DFT-PBEsol predicts that tetragonal Pt2ZnGa2 (space group P4/mbm, #127) has a unit cell volume (Z = 2) of 154.2 Å³.
r2SCAN+rVV10 predicts that Li4CuCl3 (space group Pm-3m) has a unit cell volume (Z = 1) of 135.4 Å³ and a volume per atom of 16.93 Å³.
vdW-DF3-opt2 predicts that orthorhombic ZrSSe (space group Pmn21, #31) has a unit cell volume of 289.8 Å³ and a number of atoms in the cell of 12.
DFT-r2SCAN predicts that hexagonal AuCu4In3 (space group P-6m2, #187) has a unit cell volume of 140.6 Å³ and a number of formula units Z of 1.
rev-vdW-DF2 predicts that HfGaS (space group P4/nmm) has a unit cell volume of 104.5 Å³ and a number of formula units Z of 2.
DFT-PBEsol gives cubic Zn4P (space group Pm-3m, #221) a unit cell volume (Z = 1) of 99.29 Å³ and a volume per atom of 19.86 Å³.
PET-OMAD-S (machine-learned potential) predicts that HT-clinoenstatite MgSiO3 has a unit cell volume of 434.1 Å³, a number of atoms in the cell of 40 and a volume per atom of 10.85 Å³.
PET-OMat-S (machine-learned potential) gives orthorhombic ScIn2AlN4 (space group Pmmm, #47) a unit cell volume (8 atoms) of 93.02 Å³.
DFT-r2SCAN predicts that monoclinic LuCu3BeS4 (space group Pc, #7) has a unit cell volume (18 atoms) of 304.2 Å³.
DFT-PBEsol gives Zr2In (space group C2/m) a unit cell volume of 262.7 Å³ and a number of atoms in the cell of 12.
r2SCAN+rVV10 predicts that tetragonal K2TeBr2Cl4 (space group I4/m, #87) has a unit cell volume (18 atoms) of 531.9 Å³.
DFT-r2SCAN predicts that BaAg6Se4 (space group I4/mmm) has a unit cell volume of 511.9 Å³, a number of formula units Z of 2 and a volume per atom of 23.27 Å³.
DFT-r2SCAN predicts that monoclinic Ti3CN2 (space group C2/m, #12) has a unit cell volume (24 atoms) of 233.5 Å³ and a volume per atom of 9.727 Å³.
DFT-r2SCAN gives ScInO3 (space group P63/mmc) a unit cell volume of 128.0 Å³ and a number of atoms in the cell of 10.
r2SCAN+rVV10 gives tetragonal Rb2TeCl4 (space group I4/mmm, #139) a unit cell volume of 460.6 Å³ and a number of formula units Z of 2.
MACE-MPA-0 (machine-learned potential) gives rhombohedral NiPtO3 (space group R-3, #148) a unit cell volume (hexagonal axes, 30 atoms) of 329.9 Å³.
SCAN gives cubic Mg2SiO4 (space group Fd-3m, #227) a unit cell volume of 518.7 Å³ and a number of atoms in the cell of 56.
SevenNet-0 (machine-learned potential) predicts that MgY3C (space group Pm-3m) has a unit cell volume (Z = 1) of 123.4 Å³.
MACE-MPA-0 (machine-learned potential) predicts that cubic CsRbZrI6 (space group F-43m, #216) has a unit cell volume (36 atoms) of 1706 Å³.
DFT-PBEsol predicts that rhombohedral MnMoF6 (space group R-3, #148) has a unit cell volume (hexagonal axes) of 342.6 Å³ and a number of atoms in the cell of 24.
DFT-r2SCAN predicts that Ag2NiCu2Al5 (space group Cm) has a unit cell volume (Z = 2) of 299.0 Å³.
DFT-PBE gives cubic ZrV (space group Pm-3m, #221) a unit cell volume (2 atoms) of 37.42 Å³.
rev-vdW-DF2 predicts that orthorhombic PbO has a unit cell volume of 157.2 Å³ and a number of formula units Z of 4.
MS2 predicts that tetragonal ordered Si0.5Ge0.5 (space group P-4m2, #115) has a unit cell volume (8 atoms) of 171.0 Å³ and a volume per atom of 21.37 Å³.
r2SCAN+rVV10 gives orthorhombic CsRbAuF (space group Cmcm, #63) a unit cell volume of 507.7 Å³, a number of atoms in the cell of 16 and a volume per atom of 31.73 Å³.
EAM (force field) predicts that hexagonal Co12Cu3Pd (space group P-6m2, #187) has a unit cell volume (Z = 1) of 184.0 Å³.
PET-OMAD-S+D3(BJ) (machine-learned potential) predicts that Al4Te2SeS (space group P3m1) has a unit cell volume of 202.6 Å³ and a number of formula units Z of 1.
DFT-r2SCAN gives Cd3V2O8 (space group Cmce) a unit cell volume of 693.7 Å³ and a number of formula units Z of 4.
DFT (LDA) gives orthorhombic Nb2PdSi2 (space group Immm, #71) a unit cell volume (Z = 2) of 147.6 Å³ and a volume per atom of 14.76 Å³.
DFT-PBEsol predicts that tetragonal NbTiC2 (space group P4/mmm, #123) has a unit cell volume of 41.99 Å³ and a number of formula units Z of 1.
DFT-r2SCAN predicts that orthorhombic LiLa2HO3 (space group Immm, #71) has a unit cell volume of 173.7 Å³, a number of atoms in the cell of 14 and a volume per atom of 12.41 Å³.
DFT-PBE gives orthorhombic tridymite (SiO2) (space group C2221, #20) a unit cell volume of 375.7 Å³ and a number of formula units Z of 8.